First-principles data

PET-OMAD-S (machine-learned potential) run on cubic HgY in Pm-3m finished: cell volume V = 49.18 Å³, number of formula units Z = 1
PET-OMat-S (machine-learned potential) run on orthorhombic Cu2ClBr in Pmc21 finished: unit cell volume = 171.1 Å³, number of atoms in the cell = 8